First-principles data

Oxygen-site fluorine (F$_{\mathrm{O}}$) in BaBe$_{2}$Si$_{2}$O$_{7}$ (Pmn2$_{1}$, No. 31) (on the 4b lattice site at 0.13, 0.73, 0.86) was studied in HSE06, where its charge-state transition level (+/-) referenced to the VBM equals 5.85 eV and its charge-state transition level (+/-) under the CBM equals 1.79 eV.
Within HSE06, C on O's site in YOF (P21/c) (remark: further charges may be stable) is found to have a charge-state transition level (0/-) referenced to the VBM of 3.64 eV, a charge-state transition level (0/-) under the CBM of 3.02 eV, a charge-state transition level (-/2-) referenced to the VBM of 4.47 eV and a charge-state transition level (-/2-) under the CBM of 2.19 eV.
A missing lead atom (v$_{\mathrm{Pb}}$) in PbS (Cmcm, No. 63) was studied in HSE06, where its charge-state transition level (2+/0) referenced to the VBM equals 0.59 eV, its charge-state transition level (2+/0) under the CBM equals 1.03 eV, its charge-state transition level (0/2-) referenced to the VBM equals 0.59 eV and its charge-state transition level (0/2-) under the CBM equals 1.02 eV.
Within HSE06, the vacancy–nitrogen complex (v$_{\mathrm{Zn}}$–N$_{\mathrm{Te}}$) in ZnTe (remark: N_Te–v_Zn can rearrange into a lower defect) is found to have a charge-state transition level (0/-) referenced to the VBM of 0.34 eV, a charge-state transition level (0/-) under the CBM of 1.90 eV, a charge-state transition level (-/2-) referenced to the VBM of 0.42 eV, a charge-state transition level (-/2-) under the CBM of 1.82 eV, a charge-state transition level (2-/3-) referenced to the VBM of 1.53 eV and a charge-state transition level (2-/3-) under the CBM of 0.71 eV.
Interstitial Mg in MgSeO3 (Pnma) was studied in r²SCAN with HSE06 band edges (remark: further charges may be stable), where its charge-state transition level (2+/0) referenced to the VBM equals 2.77 eV and its charge-state transition level (2+/0) under the CBM equals 2.84 eV.
Within DD-RSH-CAM, N on Se's site in Cu2CdSiSe2S2 (C2) (remark: further charges may be stable) is found to have a charge-state transition level (0/-) referenced to the VBM of 1.12 eV and a charge-state transition level (0/-) under the CBM of 1.29 eV.
Within HSE06, phosphorus-site sulfur (S$_{\mathrm{P}}$) in PtSi$_{3}$P$_{2}$ (P1, No. 1) (Wyck. 1a, frac. coords. 0.64 0.98 0.76) is found to have a charge-state transition level (+/0) referenced to the VBM of 1.01 eV and a charge-state transition level (+/0) under the CBM of 0.01 eV.
Within HSE06, antisite carbon on the fluorine sublattice (C$_{\mathrm{F}}$) in Sc$_{2}$CF$_{2}$ (P$\bar{3}$m1, No. 164) is found to have a charge-state transition level (3+/2+) referenced to the VBM of 0.90 eV, a charge-state transition level (3+/2+) under the CBM of 0.96 eV, a charge-state transition level (2+/+) referenced to the VBM of 0.99 eV and a charge-state transition level (2+/+) under the CBM of 0.87 eV.
Within HSE06, F on O's site next to N on O's site in MgO (Fm-3m) (remark: F_O–N_O(+4) may not be converged) is found to have a charge-state transition level (4+/2+) referenced to the VBM of 0.08 eV and a charge-state transition level (4+/2+) under the CBM of 6.46 eV.
Within DD-RSH-CAM, N vacancy in YSi3N5 (P212121) (site 4a at 0.18 0.7 0.7) (remark: further charges may be stable) is found to have a charge-state transition level (3+/+) referenced to the VBM of 1.85 eV, a charge-state transition level (3+/+) under the CBM of 4.05 eV, a charge-state transition level (+/-) referenced to the VBM of 4.09 eV, a charge-state transition level (+/-) under the CBM of 1.81 eV, a charge-state transition level (-/3-) referenced to the VBM of 5.32 eV and a charge-state transition level (-/3-) under the CBM of 0.58 eV.
Within HSE06, silicon-site cerium (Ce$_{\mathrm{Si}}$) in melt-quenched amorphous Si$_{3}$N$_{4}$ (site-to-site average) (remark: this method failed its lab check in oxides; a learned potential made the glass; the carrier often lies away from the defect) is found to have a charge-state transition level (+/0) referenced to the VBM of 0.58 eV and a charge-state transition level (+/0) under the CBM of 3.63 eV.
Within r²SCAN with HSE06 band edges, Zr on La's site in Li5La5Si4N12 (P-4b2) (site 2d at 0 0.5 0.5) (remark: further charges may be stable) is found to have a charge-state transition level (+/0) referenced to the VBM of 3.20 eV and a charge-state transition level (+/0) under the CBM of 0.33 eV.
Oxygen-site chlorine (Cl$_{\mathrm{O}}$) in orthorhombic antiperovskite Sr$_{3}$SiO was studied in r²SCAN+rVV10 with HSE06 band edges (remark: further charges may be stable), where its charge-state transition level (+/0) referenced to the VBM equals 0.70 eV and its charge-state transition level (+/0) under the CBM equals 0.01 eV.
Interstitial hydrogen (H$_{\mathrm{i}}$) in antifluorite Be$_{2}$C was studied in r²SCAN with HSE06 band edges, where its charge-state transition level (+/-) referenced to the VBM equals 1.51 eV and its charge-state transition level (+/-) under the CBM equals 0.40 eV.
Within r²SCAN with HSE06 band edges, Mg vacancy in ilmenite-type MgGeO3 (R-3) (remark: further charges may be stable) is found to have a charge-state transition level (-/2-) referenced to the VBM of 2.30 eV and a charge-state transition level (-/2-) under the CBM of 3.64 eV.
A missing oxygen atom (v$_{\mathrm{O}}$) in MoO$_{3}$ (P6$_{3}$/m, No. 176) (6h position, fractional coordinates 0.01, 0.28, 0.25) was studied in HSE06, where its charge-state transition level (2+/+) referenced to the VBM equals 2.14 eV, its charge-state transition level (2+/+) under the CBM equals 2.18 eV, its charge-state transition level (+/0) referenced to the VBM equals 3.37 eV and its charge-state transition level (+/0) under the CBM equals 0.96 eV.